Computed values

monoclinic CaCuO3Sr (#12) (absolute temperature 300 K) was studied in DFT-r2SCAN, where its lattice thermal conductivity within one 100 nm grain (a) equals 4.3 W/(m K), its lattice thermal conductivity within one 100 nm grain (b) equals 5.8 W/(m K) and its lattice thermal conductivity within one 100 nm grain (c) equals 3.7 W/(m K).

hexagonal Al3Ge2Hf3Ni (#189) was studied in DFT-r2SCAN, where its absorption of a small sphere in water (400 to 700 nm) equals 11 μm²/μm³ and its absorption of a small sphere in water (700 to 1350 nm) equals 4.3 μm²/μm³.

Within optB86b-vdW, monoclinic Cs2MgPbS2Se2 (#5) is found to have a volume of 31.5 Å³/atom.

orthorhombic AgSb2Te3 (#71) was studied in r²SCAN+rVV10, where its field gradient Vzz (Ag) equals -0.99 ×10²¹ V/m², its field gradient's asymmetry (Ag) equals 0.67, its field gradient Vzz (Sb) equals -14.7 ×10²¹ V/m², its field gradient's asymmetry (Sb) equals 0.02, its quadrupole coupling size (Sb) equals 193 MHz and its highest NQR line (Sb) equals 58.0 MHz.

hexagonal Sn3Zr5(10-11) surface (#193) (terminated by a half-occupied layer of Zr over Sn) was studied in DFT-r2SCAN, where its work function equals 3.60 eV.

rhombohedral Hf3N (#167) was studied in DFT-r2SCAN, where its states at Fermi level with spin-orbit coupling equals 0.67 per eV per atom and its cohesive energy with spin-orbit coupling equals 6.74 eV/atom.

orthorhombic AgCa6Pt5 (#65) was studied in DFT-r2SCAN, where its absorption of a small sphere in water (400 to 700 nm) equals 30 μm²/μm³ and its absorption of a small sphere in water (700 to 1350 nm) equals 3.2 μm²/μm³.

Within HSE06+SOC, the interface of InAlP (In fraction 0.5) with AlGaAs (Al fraction 0.375) on GaAs(001) is found to have an electron barrier from the first layer into the second of 0.166 eV, a hole barrier from the first layer into the second of -0.553 eV, a computed first layer's gap of 2.199 eV and a computed second layer's gap of 1.812 eV.

Mg-site Ca in orthorhombic AlMgNO (#29) (site fraction 1/8) was studied in DFT-HSE06, where its computed widest gap near the Fermi level equals 4.204 eV and its computed gap between filled and empty levels equals 4.204 eV.

Within DFT-r2SCAN, tetragonal AuBaSn2Zn (#119) is found to have a formation energy of -0.53 eV/atom.

Al2TeO6 (P321) was studied in r²SCAN+SOC, where its r2SCAN gap with the coupling equals 3.90 eV.

Within DFT-r2SCAN, monoclinic BiCuO6Te (#13) (remark: has imaginary modes) is found to have a most imaginary phonon frequency of -37 cm-1, a highest phonon frequency of 711 cm-1 and a highest longitudinal phonon frequency at gamma of 711 cm-1.

tetragonal Al4Gd2Ge2Ir (#139) was studied in DFT-r2SCAN, where its volume equals 19.4 Å³/atom.

Ra4SeS3 (Cmmm) was studied in r²SCAN+SOC, where its valence spin splitting equals 0.00 meV, its valence spin splitting coefficient α equals 0.00 eV Å, its conduction spin splitting equals 0.00 meV and its conduction spin splitting coefficient α equals 0.00 eV Å.

tetragonal BGa2Ir2Sr (#123) was studied in DFT-r2SCAN, where its mean Bader basin volume (Sr) equals 17.6 Å³, its mean Bader basin volume (Ir) equals 20.5 Å³, its mean Bader basin volume (Ga) equals 17.3 Å³ and its mean Bader basin volume (B) equals 8.1 Å³.

orthorhombic GeS3Ta(1 0 0) surface (#62) (terminated by Ge over S) was studied in r²SCAN+rVV10, where its surface energy equals 0.16 J/m2.